Computed values

We ran r2SCAN+rVV10 on monoclinic KNbPdTe3 (#11) and found that its density of states at the Fermi level with spin-orbit coupling is 0.11 per eV per atom.
We ran HSE06 on the (10-10) face of trigonal ordered Cd0.5Zn0.5Se (#156) (terminated by CdSe over ZnSe, from the bulk band edges) and found that its surface electron affinity χ is 4.2 eV.
When orthorhombic FrCuPuS3 (#63) is calculated with r2SCAN+rVV10, the V_zz at the Fr nucleus is 18.1 ×10²¹ V/m², the Fr quadrupolar asymmetry parameter η_Q is 0.80, the V_zz at the Cu nucleus is -0.48 ×10²¹ V/m², the Cu quadrupolar asymmetry parameter η_Q is 0.58, the absolute value of eQV_zz/h at the copper nucleus is 2.58 MHz and the position of the highest-frequency peak in the copper NQR spectrum is 1.36 MHz.
We ran r2SCAN on ScP3O9 (Cc) and found that its hull distance is 0.0 meV per atom, its E_coh is 5.74 eV per atom and its calculated density is 2.72 g/cc. Measurements on ScP3O9 (I-43d) find a density of 2.48 g/cm³.
We ran r2SCAN on Y3Pd2Si4 (C2/m) and found that its E_form is -1.0 eV per atom.
When tetragonal SrZn2Ga6 (#123) is calculated with r2SCAN, the Im ε_inter at ħω = 0.5 eV is 120, the Im ε_inter at ħω = 0.75 eV is 54, the Im ε_inter at ħω = 1 eV is 38, the Im ε_inter at ħω = 1.25 eV is 29, the Im ε_inter at ħω = 1.5 eV is 23 and the Im ε_inter at ħω = 2 eV is 32.
When trigonal PoSe2 (#164) (temperature: 600, bands: hse06, carriers: electrons, doping: 19) is calculated with phonons at Γ and the response to a field (r2SCAN+rVV10), the static dielectric constant ε_s (AMSET input) is 74.9 and the effective PO phonon energy ħω_PO is 21 meV.
When CuF3 (R-3c) is calculated with r2SCAN, the bulk modulus B is 50 GPa.
When Ti3SiO8 (P21/c) is calculated with r2SCAN+U, the bulk modulus B is 246 GPa.
When monoclinic SbAtBr2 (#12) is calculated with r2SCAN+rVV10, the nearest-neighbour bond length d(Sb–Br) is 2.81 angstrom and the nearest-neighbour bond length d(Sb–At) is 3.08 angstrom.
When Ni 2p core-level photoemission in cubic Co7NiSi16 (#225) (reference: NiAl, in space group 221) is calculated with r2SCAN, the core-level binding energy referenced to the Fermi level is 853.82 eV, the core-level shift is 1.02 eV, the initial-state core-level shift is 0.84 eV and the final-state screening contribution to the chemical shift is 0.19 eV.
We ran r2SCAN on Fe2Pt6Be (Fm-3m) and found that its largest site-resolved magnetic moment is 3.68 μ_B, its magnetisation μ_0M is 0.00 T, its unsigned degree of spin polarisation at E_F is 0.00 % and its energy gain of the FM state over the most stable alternative spin configuration is -95 meV per magnetic atom.
We ran r2SCAN+U on orthorhombic molybdic anhydride (MoO3) (#26) and found that its calculated density is 4.40 g/cc and its energy relative to competing phases is 7 meV per atom. In experiments on MoO3 (orthorhombic, Pnma), the density is 4.692 g/cm³.
When the (0001) face of hexagonal DyFe4Be (#191) is calculated with r2SCAN, the surface energy is 1.9 J/m².
We ran r2SCAN+rVV10 on monoclinic Tl3Bi2SbTe6 (#12) and found that its 5s-projected electron count per Sb site in the occupied bands is 1.9, its normalized first moment of the occupied Sb 5s projected density of states about the VBM is -8.86 eV, its 5p-projected electron count per Sb site in the occupied bands is 2.7, its 5s-projected electron count per Te site in the occupied bands is 1.8, its normalized first moment of the occupied Te 5s projected density of states about the VBM is -11.05 eV and its 5p-projected electron count per Te site in the occupied bands is 4.3.
We ran HSE06+D3 on tetragonal RhSi4O10 (#130) and found that its volume is 14 Å³/atom.